Simulation summary

r²SCAN run on CaAl₁₂Si₄O₂₇ (P3̄) finished: mean atomic volume = 8.9 A^3/atom
r²SCAN run on LaBC₂N₂ (C2/m) finished: crystallographic density D_x = 3.73 g cm⁻³, E_hull (compound itself excluded from the hull) = 709 meV atom⁻¹, crystal binding energy relative to isolated atoms = 6.15 eV atom⁻¹
r2SCAN+U run on Rb₃CoO₃(O₂) (P2₁/m) finished: crystallographic density D_x = 4.05 g cm⁻³
r2SCAN+D3 run on Hg₂TeI (Cmcm) finished: formation energy = -0.21 eV atom⁻¹
r2SCAN+rVV10 run on MnNiSn (F4̄3m) finished: energy gain of the FM state over the most stable alternative spin configuration = 90 meV per magnetic atom
GGA-PBEsol run on AlP₃N₄ (P4̄3m) (remark: without LO-TO splitting) finished: highest Γ-point phonon frequency = 454 cm⁻¹
GGA-PBEsol run on ordered Zr₀.₅Ti₀.₅Si₂ (F222) finished: crystallographic density D_x = 4.616 g cm⁻³, average nearest-neighbor distance ⟨d_NN⟩ = 2.587 Å, unit-cell edge length a = 4.923 Å, cell length b = 8.420 Å, c-axis lattice parameter = 8.727 Å, ⟨d⟩ from the Zr site to its 10 NNs = 2.744 Å
r²SCAN run on Mg₅Ni₂Co₃O₉ (Pmm2) finished: crystallographic density D_x = 5.24 g cm⁻³, E_hull (compound itself excluded from the hull) = 88 meV atom⁻¹, crystal binding energy relative to isolated atoms = 5.02 eV atom⁻¹, density of states at the Fermi level = 0.08 per eV per atom
GGA-PBE run on D03 Cu₃Sb finished: DOS near E_F (about ±0.2 eV) = 0.331 states/eV per atom, mean Fermi speed = 6.498 10⁵ m/s
PW91 run on ScGaN2 (R-3m), on the lattice of ScInN2 finished: electron band mass = 0.55 m_e
r2SCAN+U+rVV10 run on Mn(OH)3 (P1) finished: largest site-resolved magnetic moment = 3.32 μ_B, magnetization = 0.00 T, energy gain of the FM state over the most stable alternative spin configuration = -13 meV per magnetic atom
r2SCAN+rVV10 run on BaMg₄GeAs₂ (P4/mmm) finished: crystallographic density D_x = 3.94 g cm⁻³, E_hull (compound itself excluded from the hull) = 30 meV atom⁻¹, crystal binding energy relative to isolated atoms = 3.28 eV atom⁻¹
SevenNet-0 (machine-learned potential) run on CoNi₂Cu₃ (P3m1) finished: stiffness matrix element C44 = 33.22 GPa, Poisson's ratio (Hill) = 0.373
r²SCAN run on BaLa₂BeO₅ (I4/mcm) finished: high-frequency dielectric constant = 4.41, min ω_opt(Γ) = 50 cm⁻¹, frequency of the highest optical mode at the Γ point (LO–TO splitting included) = 744 cm⁻¹, average frequency of the IR-active modes = 190 cm⁻¹
r²SCAN run on NiB (P6₃/mmc) finished: crystallographic density D_x = 6.87 g cm⁻³, E_hull (compound itself excluded from the hull) = 149 meV atom⁻¹, crystal binding energy relative to isolated atoms = 5.52 eV atom⁻¹, density of states at the Fermi level = 0.45 per eV per atom [experimental value: NiB (CrB type, Cmcm): density = 7.13 g/cm³]
r²SCAN run on Ba₂AgBi (Fm3̄m) finished: formation energy = -0.79 eV atom⁻¹
r²SCAN run on Ni₂TiAl (Fm3̄m) finished: crystallographic density D_x = 6.39 g cm⁻³, E_hull (compound itself excluded from the hull) = -53 meV atom⁻¹, crystal binding energy relative to isolated atoms = 5.03 eV atom⁻¹, density of states at the Fermi level = 0.83 per eV per atom [experimental value: density = 6.38 g/cm³ (DO3)]
r²SCAN run on Sc3P (Pnma) finished: crystallographic density D_x = 3.34 g cm⁻³, E_hull (compound itself excluded from the hull) = -2 meV atom⁻¹, crystal binding energy relative to isolated atoms = 4.76 eV atom⁻¹, density of states at the Fermi level = 0.53 per eV per atom
r²SCAN run on Pb₂SBr₂ (P3̄m1) finished: high-frequency dielectric constant = 6.41
GGA-PBEsol run on CaCu2Sb2 (P-3m1) finished: lowest zone-centre optic mode frequency (negative when imaginary) = 29.76 cm⁻¹
r²SCAN run on Mn₂CoNiAs₂ (P4̄m2) finished: largest site-resolved magnetic moment = 3.60 μ_B, magnetization = 0.95 T, modulus of the electron spin polarization P(E_F) = 87 %, energy gain of the FM state over the most stable alternative spin configuration = 172 meV per magnetic atom
r²SCAN run on Rb5LiMoO6 (P-42m) finished: calculated E_g = 0.84 eV
r²SCAN run on VW₄Ge₃Si₇ (Cm) finished: DOS near E_F (about ±0.4 eV) = 0.227 states/eV per atom
GGA-PBE run on ScBi (Fm3̄m), keeping the ScSb lattice finished: bulk modulus B_0 = 80 GPa